Computed values

| Crystal | Space group | System | Method | Remark | Result |
|---|---|---|---|---|---|
| In₄Bi₂S₉ | P-3c1 | nitrogen on the sulfur site (N_S), 12g (0.03, 0.38, 0.92), in the defect's most favourable growth limit | r2SCAN with HSE06 band edges | further charges may be stable | formation energy with Fermi level at valence band top (charge +3) 1.48 eV; formation energy with Fermi level at valence band top (charge +2) 1.59 eV; formation energy with Fermi level at valence band top (charge +1) 2.20 eV; formation energy with Fermi level at valence band top (charge -1) 3.71 eV |
| Cu2TiSe3 | C2/m | Ce on Cu's site, site 4i at 0.04 0 0.16, in the growth that favours it most | r2SCAN with HSE06 band edges | further charges may be stable | formation energy with Fermi level at valence band top (charge +3) 0.91 eV; formation energy with Fermi level at valence band top (charge +2) 0.83 eV |
| Sb₂TeSe₂ | R3m | nitrogen on the tellurium site (N_Te), in the growth environment that most promotes this defect | r2SCAN+rVV10 with HSE06 band edges | - | formation energy with Fermi level at valence band top (charge 0) 2.84 eV; formation energy with Fermi level at valence band top (charge -1) 2.85 eV |
| Zn₂SeS | R3m | manganese on the zinc site (Mn_Zn), 3a site at x = 0, y = 0, z = 0, growth conditions giving the lowest defect formation energy | r2SCAN with HSE06 band edges | - | formation energy with Fermi level at valence band top (charge -1) 3.70 eV |
| CdBe2Se3 | Fdd2 | Br on Se's site, site 16b at 0.03 0.42 0.62, in the growth that favours it most | r2SCAN with HSE06 band edges | - | formation energy with Fermi level at valence band top (charge +1) -0.91 eV; formation energy with Fermi level at valence band top (charge -1) 4.80 eV |
| ThBa₃Se₅S₂ | Imm2 | hydrogen at an interstitial site (Hᵢ), in the growth environment that most promotes this defect | r2SCAN+rVV10 with HSE06 band edges | further charges may be stable | formation energy with Fermi level at valence band top (charge +1) 0.45 eV; formation energy with Fermi level at valence band top (charge -1) 2.00 eV |
| PrOBr | P4/nmm | praseodymium vacancy defect (v_Pr), in the growth environment that most promotes this defect | r2SCAN+rVV10 with HSE06 band edges | - | formation energy with Fermi level at valence band top (charge +3) 2.13 eV; formation energy with Fermi level at valence band top (charge +2) 2.70 eV; formation energy with Fermi level at valence band top (charge +1) 3.87 eV; formation energy with Fermi level at valence band top (charge 0) 5.45 eV; formation energy with Fermi level at valence band top (charge -1) 6.94 eV; formation energy with Fermi level at valence band top (charge -2) 8.30 eV |
| AlSr₃P₃ | Cmce | native phosphorus interstitial (Pᵢ), in the growth environment that most promotes this defect | r2SCAN+rVV10 with HSE06 band edges | - | formation energy with Fermi level at valence band top (charge +5) 1.53 eV; formation energy with Fermi level at valence band top (charge +4) 1.02 eV; formation energy with Fermi level at valence band top (charge +3) 0.59 eV; formation energy with Fermi level at valence band top (charge +2) 0.96 eV; formation energy with Fermi level at valence band top (charge +1) 1.42 eV; formation energy with Fermi level at valence band top (charge 0) 2.02 eV |
| ZnBaO₂ | P3₁21 | nitrogen on the oxygen site (N_O), in the growth environment that most promotes this defect | r2SCAN with HSE06 band edges | - | formation energy with Fermi level at valence band top (charge +3) 0.00 eV; formation energy with Fermi level at valence band top (charge 0) 2.54 eV; formation energy with Fermi level at valence band top (charge -1) 4.75 eV |
| alpha-BeI2 | Ibam | Cu on Be's site, in equilibrium with the phases into which the crystal would decompose | r2SCAN+rVV10 with HSE06 band edges | - | formation energy with Fermi level at valence band top (charge +1) 2.05 eV; formation energy with Fermi level at valence band top (charge 0) 2.33 eV; formation energy with Fermi level at valence band top (charge -1) 3.91 eV |
| In2TeSe2 | I41md | Se vacancy, in the growth that favours it most | r2SCAN+rVV10 with HSE06 band edges | - | formation energy with Fermi level at valence band top (charge +2) 0.59 eV; formation energy with Fermi level at valence band top (charge +1) 1.89 eV; formation energy with Fermi level at valence band top (charge 0) 1.32 eV; formation energy with Fermi level at valence band top (charge -1) 3.16 eV; formation energy with Fermi level at valence band top (charge -2) 5.12 eV; formation energy with Fermi level at valence band top (charge -3) 8.07 eV |
| wurtzite AlN | P63mc | Y on Al's site, in the growth that favours it most | r2SCAN with HSE06 band edges | - | formation energy with Fermi level at valence band top (charge +1) 1.65 eV; formation energy with Fermi level at valence band top (charge 0) 2.13 eV |
| Cu3SbS4 | Pmn21 | F on S's site, site 2a at 0 0.83 0.11, in the growth that favours it most | r2SCAN with HSE06 band edges | further charges may be stable | formation energy with Fermi level at valence band top (charge -1) 1.21 eV |
| zincblende InAs | - | native indium interstitial (Inᵢ), in the growth environment that most promotes this defect | r2SCAN+rVV10 with HSE06 band edges | further charges may be stable | formation energy with Fermi level at valence band top (charge +3) 1.99 eV; formation energy with Fermi level at valence band top (charge +2) 1.43 eV |
| Ag2InGaTe4 | I-4 | N on Te's site, in the growth that favours it most | r2SCAN+rVV10 with HSE06 band edges | - | formation energy with Fermi level at valence band top (charge 0) 3.28 eV; formation energy with Fermi level at valence band top (charge -1) 3.32 eV |
| Ag₆SiO₈Se | I4₁/amd | boron on the silicon site (B_Si), in equilibrium with the host's decomposition products | r2SCAN with HSE06 band edges | - | formation energy with Fermi level at valence band top (charge -1) 1.32 eV |
| Sc11Nb3O24 | P1 | Er on Sc's site, site 1a at 0.04 0.39 0.57, in the growth that favours it most | r2SCAN with HSE06 band edges | further charges may be stable | formation energy with Fermi level at valence band top (charge 0) 0.56 eV |
| tungstenite (WS₂) | P6₃/mmc | molybdenum on the tungsten site (Mo_W), in the growth environment that most promotes this defect | r2SCAN+rVV10 with HSE06 band edges | - | formation energy with Fermi level at valence band top (charge 0) -0.05 eV |
| Cd₂MgTe₃ | Cc | promethium on the cadmium site (Pm_Cd), 4a site at x = 0.0, y = 0.25, z = 0.5, growth conditions giving the lowest defect formation energy | r2SCAN+rVV10 with HSE06 band edges | - | formation energy with Fermi level at valence band top (charge +1) 0.10 eV; formation energy with Fermi level at valence band top (charge 0) 2.23 eV; formation energy with Fermi level at valence band top (charge -1) 4.41 eV |
| InAuS | P2₁/c | thulium on the indium site (Tm_In), in the growth environment that most promotes this defect | r2SCAN with HSE06 band edges | further charges may be stable | formation energy with Fermi level at valence band top (charge 0) 2.20 eV |
| MgCd3O4 | Pmmm | Cd vacancy, site 1c at 0 0 0.5, in the growth that favours it most | r2SCAN with HSE06 band edges | further charges may be stable | formation energy with Fermi level at valence band top (charge +2) 3.22 eV; formation energy with Fermi level at valence band top (charge +1) 3.76 eV; formation energy with Fermi level at valence band top (charge -1) 3.33 eV; formation energy with Fermi level at valence band top (charge -2) 3.38 eV |
| NiAs-type MgTe | P6₃/mmc | lithium at an interstitial site (Liᵢ), in the growth environment that most promotes this defect | r2SCAN+rVV10 with HSE06 band edges | - | formation energy with Fermi level at valence band top (charge +1) -0.67 eV; formation energy with Fermi level at valence band top (charge 0) 0.82 eV |
| AlMnSi | I4mm | phosphorus on the silicon site (P_Si), in the growth environment that most promotes this defect | r2SCAN with HSE06 band edges | further charges may be stable | formation energy with Fermi level at valence band top (charge 0) 1.98 eV |
| AlGeP | P3m1 | germanium vacancy defect (v_Ge), 1c site (2/3, 1/3, 0.65), most favorable growth conditions for the defect | r2SCAN with HSE06 band edges | further charges may be stable | formation energy with Fermi level at valence band top (charge +1) 2.49 eV; formation energy with Fermi level at valence band top (charge 0) 2.20 eV; formation energy with Fermi level at valence band top (charge -1) 2.94 eV; formation energy with Fermi level at valence band top (charge -2) 4.19 eV |